LaCuZnP2 (P3m1), holes by r2SCAN + spin-orbit coupling (remark: The undoped crystal's own electrons and holes change the coefficient by 10 μV/K or more up to 10¹⁸ per cm³ at 300 K, up to 10¹⁹ at 600 K and up to 10²⁰ at 900 K, and the second set's often at heavier doping and lower temperature too. Those values, of which some even have their sign reversed, hang on the gap, and on giving electrons and holes the same relaxation time. r2SCAN usually makes a gap too narrow. HSE06 gives these bands a gap of 0.48 eV) => maximum PF/τ at 300 K 7.5 ×10¹⁰ W/(m K² s), maximum PF/τ at 600 K 28 ×10¹⁰ W/(m K² s), maximum PF/τ at 900 K 54 ×10¹⁰ W/(m K² s)
Ba4InTaO8 (Cmmm), electrons by r2SCAN + spin-orbit coupling => maximum PF/τ at 300 K with a Seebeck coefficient of at least 100 μV/K in magnitude 6.8 ×10¹⁰ W/(m K² s)
α-quartz-type GaAsO4 (P3121), electrons by HSE06 + spin-orbit coupling => maximum PF/τ at 300 K 2.7 ×10¹⁰ W/(m K² s), maximum PF/τ at 600 K 7.5 ×10¹⁰ W/(m K² s), maximum PF/τ at 900 K 13 ×10¹⁰ W/(m K² s)
ordered Mg0.125Zn0.875O (P3m1, trigonal), p-type carriers by r2SCAN + spin-orbit coupling => maximum PF/τ at 300 K 13 ×10¹⁰ W/(m K² s), maximum PF/τ at 600 K 36 ×10¹⁰ W/(m K² s), maximum PF/τ at 900 K 52 ×10¹⁰ W/(m K² s)
Na2PdSe2 (Cmc21), holes by r2SCAN + spin-orbit coupling (remark: The undoped crystal's own electrons and holes change the coefficient by 10 μV/K or more up to 10¹⁹ per cm³ at 900 K, and the second set's often at heavier doping and lower temperature too. Those values, of which some even have their sign reversed, hang on the gap, and on giving electrons and holes the same relaxation time. r2SCAN usually makes a gap too narrow. HSE06 gives these bands a gap of 1.54 eV) => maximum PF/τ at 300 K 11 ×10¹⁰ W/(m K² s), maximum PF/τ at 600 K 36 ×10¹⁰ W/(m K² s), maximum PF/τ at 900 K 52 ×10¹⁰ W/(m K² s)
ScPtBi (F-43m), electrons by r2SCAN + spin-orbit coupling (remark: The undoped crystal's own electrons and holes change the coefficient by 10 μV/K or more up to 10¹⁹ per cm³ at 300 K, up to 10²⁰ at 600 K and up to 10²⁰ at 900 K, and the second set's often at heavier doping and lower temperature too. Those values hang on the gap, and on giving electrons and holes the same relaxation time. HSE06 gives these bands no gap) => maximum PF/τ at 300 K with a Seebeck coefficient of at least 100 μV/K in magnitude 2.9 ×10¹⁰ W/(m K² s), maximum PF/τ at 600 K with a Seebeck coefficient of at least 100 μV/K in magnitude 14 ×10¹⁰ W/(m K² s)
cubic YOF (F-43m, cubic), p-type carriers by HSE06 + spin-orbit coupling => maximum PF/τ at 300 K 55 ×10¹⁰ W/(m K² s), maximum PF/τ at 600 K 83 ×10¹⁰ W/(m K² s), maximum PF/τ at 900 K 90 ×10¹⁰ W/(m K² s)
CaAg2V4O12 (P4/nbm, tetragonal), p-type carriers by r2SCAN + spin-orbit coupling (remark: The holes are so heavy that they may hop rather than move in bands, which the calculation assumes) => maximum PF/τ at 300 K 4.5 ×10¹⁰ W/(m K² s)
Sc2TeS2 (Immm, orthorhombic), p-type carriers by HSE06 + spin-orbit coupling => maximum PF/τ at 300 K with a Seebeck coefficient of at least 100 μV/K in magnitude 3.3 ×10¹⁰ W/(m K² s), maximum PF/τ at 600 K with a Seebeck coefficient of at least 100 μV/K in magnitude 13 ×10¹⁰ W/(m K² s)
NaZn4As3 (R-3m, rhombohedral), p-type carriers by HSE06 + spin-orbit coupling => maximum PF/τ at 300 K 3.9 ×10¹⁰ W/(m K² s), maximum PF/τ at 600 K 13 ×10¹⁰ W/(m K² s), maximum PF/τ at 900 K 26 ×10¹⁰ W/(m K² s)
CsCu2Cl3 (Cmcm, orthorhombic), p-type carriers by r2SCAN + spin-orbit coupling (remark: The holes are so heavy that they may hop rather than move in bands, which the calculation assumes) => maximum PF/τ at 300 K 2.8 ×10¹⁰ W/(m K² s), maximum PF/τ at 600 K 4.3 ×10¹⁰ W/(m K² s), maximum PF/τ at 900 K 4.9 ×10¹⁰ W/(m K² s)
Ag3Hg2In3Te8 (P-4, tetragonal), electrons as charge carriers by r2SCAN + spin-orbit coupling (remark: The undoped crystal's own electrons and holes change the coefficient by 10 μV/K or more up to 10¹⁸ per cm³ at 600 K and up to 10¹⁹ at 900 K, and the second set's often at heavier doping and lower temperature too. Those values hang on the gap, and on giving electrons and holes the same relaxation time. r2SCAN usually makes a gap too narrow. HSE06 gives these bands a gap of 0.48 eV) => maximum PF/τ at 300 K with a Seebeck coefficient of at least 100 μV/K in magnitude 0.51 ×10¹⁰ W/(m K² s), maximum PF/τ at 600 K with a Seebeck coefficient of at least 100 μV/K in magnitude 1.9 ×10¹⁰ W/(m K² s)
InAs3O9 (Cc, monoclinic), electrons as charge carriers by r2SCAN + spin-orbit coupling => maximum PF/τ at 300 K 2.8 ×10¹⁰ W/(m K² s), maximum PF/τ at 600 K 7.8 ×10¹⁰ W/(m K² s), maximum PF/τ at 900 K 14 ×10¹⁰ W/(m K² s)
Ta3Sb (Pm-3n), electrons by HSE06 + spin-orbit coupling => maximum PF/τ at 300 K 3.2 ×10¹⁰ W/(m K² s), maximum PF/τ at 600 K 7.8 ×10¹⁰ W/(m K² s), maximum PF/τ at 900 K 10 ×10¹⁰ W/(m K² s)
ordered MgGeAs1.5P0.5 (C2, monoclinic), p-type carriers by r2SCAN + spin-orbit coupling => maximum PF/τ at 300 K with a Seebeck coefficient of at least 100 μV/K in magnitude 8.5 ×10¹⁰ W/(m K² s)
natisite-type Na2TiGeO5, p-type carriers by HSE06 + spin-orbit coupling => maximum PF/τ at 300 K 11 ×10¹⁰ W/(m K² s), maximum PF/τ at 600 K 19 ×10¹⁰ W/(m K² s), maximum PF/τ at 900 K 24 ×10¹⁰ W/(m K² s)
NaBe4SbO7 (P63mc), holes by r2SCAN + spin-orbit coupling => maximum PF/τ at 300 K 18 ×10¹⁰ W/(m K² s)
pyrochlore Nd2Pt2O7, p-type carriers by HSE06 hybrid DFT => maximum PF/τ at 300 K 25 ×10¹⁰ W/(m K² s), maximum PF/τ at 600 K 34 ×10¹⁰ W/(m K² s), maximum PF/τ at 900 K 36 ×10¹⁰ W/(m K² s)
MgCdGe2As4 (I-4), holes by r2SCAN + spin-orbit coupling (remark: The undoped crystal's own electrons and holes change the coefficient by 10 μV/K or more up to 10¹⁸ per cm³ at 900 K, and the second set's often at heavier doping and lower temperature too. Those values hang on the gap, and on giving electrons and holes the same relaxation time. r2SCAN usually makes a gap too narrow. HSE06 gives these bands a gap of 1.10 eV) => maximum PF/τ at 300 K with a Seebeck coefficient of at least 100 μV/K in magnitude 7.8 ×10¹⁰ W/(m K² s), maximum PF/τ at 600 K with a Seebeck coefficient of at least 100 μV/K in magnitude 29 ×10¹⁰ W/(m K² s)
InAlSb2 (P-4m2), holes by r2SCAN + spin-orbit coupling (remark: The undoped crystal's own electrons and holes change the coefficient by 10 μV/K or more up to 10¹⁸ per cm³ at 900 K, and the second set's often at heavier doping and lower temperature too. Those values hang on the gap, and on giving electrons and holes the same relaxation time. r2SCAN usually makes a gap too narrow. HSE06 gives these bands a gap of 1.02 eV) => maximum PF/τ at 300 K with a Seebeck coefficient of at least 100 μV/K in magnitude 4.8 ×10¹⁰ W/(m K² s), maximum PF/τ at 900 K with a Seebeck coefficient of at least 100 μV/K in magnitude 32 ×10¹⁰ W/(m K² s)
Cu2HgGeTeS3 (Cm, monoclinic), electrons as charge carriers by r2SCAN + spin-orbit coupling (remark: The undoped crystal's own electrons and holes change the coefficient by 10 μV/K or more up to 10¹⁹ per cm³ at 600 K and up to 10¹⁹ at 900 K, and the second set's often at heavier doping and lower temperature too. Those values hang on the gap, and on giving electrons and holes the same relaxation time. r2SCAN usually makes a gap too narrow. HSE06 gives these bands a gap of 0.80 eV) => maximum PF/τ at 300 K with a Seebeck coefficient of at least 100 μV/K in magnitude 1.7 ×10¹⁰ W/(m K² s), maximum PF/τ at 600 K with a Seebeck coefficient of at least 100 μV/K in magnitude 8.3 ×10¹⁰ W/(m K² s), maximum PF/τ at 900 K with a Seebeck coefficient of at least 100 μV/K in magnitude 18 ×10¹⁰ W/(m K² s)
La4Bi2O9 (P1, triclinic), p-type carriers by HSE06 + spin-orbit coupling => maximum PF/τ at 300 K 7.4 ×10¹⁰ W/(m K² s), maximum PF/τ at 600 K 12 ×10¹⁰ W/(m K² s), maximum PF/τ at 900 K 14 ×10¹⁰ W/(m K² s)
NbSe2Cl2 (P-1, triclinic), electrons as charge carriers by HSE06 + spin-orbit coupling => maximum PF/τ at 300 K 18 ×10¹⁰ W/(m K² s), maximum PF/τ at 600 K 27 ×10¹⁰ W/(m K² s), maximum PF/τ at 900 K 30 ×10¹⁰ W/(m K² s)
Sn3GeO5 (P21), holes by HSE06 + spin-orbit coupling => maximum PF/τ at 300 K 4.3 ×10¹⁰ W/(m K² s), maximum PF/τ at 600 K 13 ×10¹⁰ W/(m K² s), maximum PF/τ at 900 K 22 ×10¹⁰ W/(m K² s)
ordered Sr0.5Ca0.5S (R-3m, rhombohedral), p-type carriers by HSE06 + spin-orbit coupling => maximum PF/τ at 300 K 9.3 ×10¹⁰ W/(m K² s), maximum PF/τ at 600 K 31 ×10¹⁰ W/(m K² s), maximum PF/τ at 900 K 56 ×10¹⁰ W/(m K² s)
TiRuIrIn (F-43m, cubic), electrons as charge carriers by r2SCAN + spin-orbit coupling (remark: The undoped crystal's own electrons and holes change the coefficient by 10 μV/K or more up to 10²¹ per cm³ at 300 K, up to 10²¹ at 600 K and up to 10²¹ at 900 K, and the second set's often at heavier doping and lower temperature too. Those values, of which some even have their sign reversed, hang on the overlap, and on giving electrons and holes the same relaxation time. HSE06 gives these bands a gap of 0.26 eV) => maximum PF/τ at 300 K 20 ×10¹⁰ W/(m K² s), maximum PF/τ at 600 K 43 ×10¹⁰ W/(m K² s), maximum PF/τ at 900 K 36 ×10¹⁰ W/(m K² s)
BiO2 (C2/c, monoclinic), electrons as charge carriers by r2SCAN + spin-orbit coupling => maximum PF/τ at 300 K 8.2 ×10¹⁰ W/(m K² s), maximum PF/τ at 600 K 19 ×10¹⁰ W/(m K² s), maximum PF/τ at 900 K 29 ×10¹⁰ W/(m K² s)
CaSbAsO6 (P-31c, trigonal), p-type carriers by r2SCAN + spin-orbit coupling (remark: The holes are so heavy that they may hop rather than move in bands, which the calculation assumes) => maximum PF/τ at 300 K 14 ×10¹⁰ W/(m K² s)
Bi2Te3 (Fmm2), holes by r2SCAN + spin-orbit coupling (remark: The undoped crystal's own electrons and holes change the coefficient by 10 μV/K or more up to 10¹⁹ per cm³ at 300 K, up to 10²⁰ at 600 K and up to 10²⁰ at 900 K, and the second set's often at heavier doping and lower temperature too. Those values, of which some even have their sign reversed, hang on the gap, and on giving electrons and holes the same relaxation time. r2SCAN usually makes a gap too narrow. HSE06 gives these bands a gap of 0.17 eV) => maximum PF/τ at 300 K 15 ×10¹⁰ W/(m K² s), maximum PF/τ at 600 K 34 ×10¹⁰ W/(m K² s), maximum PF/τ at 900 K 56 ×10¹⁰ W/(m K² s)
La(SeO3)F (P2_1/m, monoclinic), p-type carriers by r2SCAN + spin-orbit coupling => maximum PF/τ at 300 K 10 ×10¹⁰ W/(m K² s), maximum PF/τ at 600 K 23 ×10¹⁰ W/(m K² s), maximum PF/τ at 900 K 31 ×10¹⁰ W/(m K² s)
Sc2(CN2)3 (R-3c), holes by r2SCAN + spin-orbit coupling => maximum PF/τ at 300 K 40 ×10¹⁰ W/(m K² s), maximum PF/τ at 600 K 46 ×10¹⁰ W/(m K² s), maximum PF/τ at 900 K 44 ×10¹⁰ W/(m K² s)
P2TeSe6 (R3, rhombohedral), p-type carriers by HSE06 + spin-orbit coupling => maximum PF/τ at 300 K 13 ×10¹⁰ W/(m K² s), maximum PF/τ at 600 K 30 ×10¹⁰ W/(m K² s), maximum PF/τ at 900 K 37 ×10¹⁰ W/(m K² s)